Computed values

tetragonal ScSi2Sm2 (#127) by r2SCAN => cell volume 233.4 Å³, number of atoms in the cell 10
rhombohedral CCo3Sn (#166) by PET-OMat-S (machine-learned potential) => cell volume (hexagonal axes) 169.8 Å³, number of formula units Z 3
monoclinic Br8PTa (#10) by PET-OMat-S+D3(BJ) (machine-learned potential) => cell volume (10 atoms) 288.4 Å³
tetragonal Co2IrTa (#123) by PBEsol => cell volume 50.77 Å³, number of atoms in the cell 4
tetragonal CuMoTi2 (#123) by PET-MAD-S 1.6 (machine-learned potential) => cell volume 60.12 Å³, number of atoms in the cell 4, volume per atom 15.03 Å³
triclinic Al3Ge2K5LiNaO12 (#1) by r2SCAN => cell volume 343.7 Å³, number of atoms in the cell 24
LaAu3O4 (Pm-3n) by PBEsol => cell volume 230.1 Å³, number of formula units Z 2
Zr5VRu4 (P4/mmm) by SevenNet-0 (machine-learned potential) (remark: not the ground state) => cell volume (10 atoms) 177.1 Å³
rhombohedral Al2Cu2Pt (#160) by SevenNet-l3i5 (machine-learned potential) => cell volume (hexagonal axes, 15 atoms) 211.2 Å³, volume per atom 14.08 Å³
tetragonal Au4Ga4NiPd3Pt4 (#107) by HSE06 => cell volume (32 atoms) 483.1 Å³, volume per atom 15.10 Å³
YNbN2Cl2 (I4mm) by r²SCAN+D4 => cell volume 234.4 Å³, number of formula units Z 2
monoclinic Cu2GaInS3Se (#8) by r2SCAN => cell volume 329.7 Å³, number of formula units Z 2